Computed values

| Crystal | Space group | Theory | Result |
|---|---|---|---|
| Cd3B4O9 | Cmm2 | HSE06 | unit-cell volume (96 atoms) 882.2 Å³ |
| HfSe3 | Cmcm | LDA | unit-cell volume 357.1 Å³; number of atoms in the cell 16 |
| C18H12N2S2 | C2 | r²SCAN+D3(BJ) | unit-cell volume 727.8 Å³; number of formula units Z 2; volume per atom 10.70 Å³ |
| RhAl7 | P4/mmm | r2SCAN | unit-cell volume (8 atoms) 120.8 Å³ |